{"formula": "ZrFe₄Hf", "sg": "F4̄3m", "xc": "LAK", "net magnetic moment [μB/formula unit]": 7.50}
{"formula": "2H-aluminium nitride", "xc": "r²SCANh", "net magnetic moment [μB/formula unit]": 0.00}
{"formula": "K₃B₁₂H₁₂Cl", "sg": "R3̄m", "xc": "r2SCAN", "net magnetic moment [μB/formula unit]": 0.00}
{"formula": "CsUV3O11", "sg": "P-1", "xc": "r2SCAN", "net magnetic moment [μB/formula unit]": 0.00}